Q: What does GGA-PBEsol give for orthorhombic SSeTeZn3 (space group Imm2)?
A: The transverse speed of sound in a polycrystal is 2.327 km/s and the elastic Debye temperature is 272.2 K.

Task: estimate the GGA-PBEsol result for trigonal cadmium mercury bismuth arsenide CdHg3Bi4As4 (space group P3m1).
Answer: transverse speed of sound in a polycrystal 1.287 km/s and elastic Debye temperature 144.7 K

Q: What does r²SCAN give for hexagonal GeNiSiY6 (space group P-6)?
A: The transverse speed of sound in a polycrystal is 2.228 km/s and the elastic Debye temperature is 254.3 K.

Q: What does GGA-PBEsol give for tetragonal Cr-Fe-Ni compound Cr2Fe5Ni (space group I4/mmm) (remark: doubtful)?
A: The transverse speed of sound in a polycrystal is 3.870 km/s and the elastic Debye temperature is 579.7 K.

Q: What does r²SCAN give for monoclinic V-Pd-Ni-Ag compound V6Pd3NiAg2 (space group C2/m)?
A: The transverse speed of sound in a polycrystal is 2.812 km/s and the elastic Debye temperature is 390.3 K.

Task: estimate the rVV10 result for triclinic GePtSe2Te2 (space group P-1).
Answer: transverse speed of sound in a polycrystal 1.647 km/s and elastic Debye temperature 187.7 K

Task: estimate the r²SCAN result for trigonal Ag-Ni-Cu compound AgNi3Cu2 (space group P-3m1).
Answer: transverse speed of sound in a polycrystal 2.563 km/s and elastic Debye temperature 375.2 K

Task: estimate the GGA-PBEsol result for V4Co4Si3Ge (space group P-43m).
Answer: transverse speed of sound in a polycrystal 4.136 km/s and elastic Debye temperature 583.2 K

Task: estimate the SevenNet-0 (machine-learned potential) result for cubic lanthanum scandium sulfide LaSc3S4 (space group Pm-3m).
Answer: transverse speed of sound in a polycrystal 2.718 km/s and elastic Debye temperature 334.7 K

Q: What does GFN1-xTB (tight binding) give for monoclinic indium aluminum gallium nitride In4AlGaN6 (space group Pm)?
A: The transverse speed of sound in a polycrystal is 2.500 km/s and the elastic Debye temperature is 333.7 K.

Task: estimate the DFT-LDA result for tetragonal Ti-Fe-Ir compound Ti4Fe3Ir (space group P4/mmm).
Answer: transverse speed of sound in a polycrystal 2.972 km/s and elastic Debye temperature 427.3 K

Q: What does HSE give for Ga4AlBAs4Sb2 (space group Cm)?
A: The transverse speed of sound in a polycrystal is 3.055 km/s and the elastic Debye temperature is 354.3 K.

Q: What does PET-OMat-S (machine-learned potential) give for HfZrCr3Mo (space group R3m)?
A: The transverse speed of sound in a polycrystal is 2.612 km/s and the elastic Debye temperature is 348.0 K.

Task: estimate the r²SCAN result for monoclinic zinc aluminum tin nitride ZnAl2SnN4 (space group Pm).
Answer: transverse speed of sound in a polycrystal 4.274 km/s and elastic Debye temperature 620.4 K

Q: What does GGA-PBEsol give for orthorhombic CGe3Si2 (space group Imm2)?
A: The transverse speed of sound in a polycrystal is 3.942 km/s and the elastic Debye temperature is 497.5 K.

Q: What does GGA-PBEsol give for monoclinic SeTe2Zn3 (space group Cc)?
A: The transverse speed of sound in a polycrystal is 2.124 km/s and the elastic Debye temperature is 238.6 K.

Task: estimate the PET-MAD-S 1.6 (machine-learned potential) result for triclinic AlGaGe2Nb7Ta (space group P1).
Answer: transverse speed of sound in a polycrystal 3.405 km/s and elastic Debye temperature 437.0 K

Q: What does GGA-PBEsol give for hexagonal U-Fe-Al compound U2Fe3Al (space group P6_3/mmc) (remark: doubtful)?
A: The transverse speed of sound in a polycrystal is 1.266 km/s and the elastic Debye temperature is 177.2 K.

Q: What does PET-OMAD-S (machine-learned potential) give for Pt10SnGe (space group P-1)?
A: The transverse speed of sound in a polycrystal is 1.457 km/s and the elastic Debye temperature is 197.8 K.

Q: What does GGA-PBEsol give for orthorhombic Br4H2LiRb (space group I222)?
A: The transverse speed of sound in a polycrystal is 1.304 km/s and the elastic Debye temperature is 145.2 K.

Q: What does GGA-PBEsol give for orthorhombic Fe-Ru compound FeRu3 (space group Pmm2)?
A: The transverse speed of sound in a polycrystal is 4.084 km/s and the elastic Debye temperature is 581.1 K.

Task: estimate the MACE-MPA-0 (machine-learned potential) result for rhombohedral zinc mercury lead oxide ZnHgPb2O6 (space group R3).
Answer: transverse speed of sound in a polycrystal 2.187 km/s and elastic Debye temperature 304.4 K

Q: What does GGA-PBEsol give for rhombohedral Y-Zr-Fe-Al compound YZrFeAl3 (space group R3m)?
A: The transverse speed of sound in a polycrystal is 3.581 km/s and the elastic Debye temperature is 455.6 K.

Task: estimate the SevenNet-0 (machine-learned potential) result for Ca2BiSbO7 (space group Imma).
Answer: transverse speed of sound in a polycrystal 3.381 km/s and elastic Debye temperature 465.0 K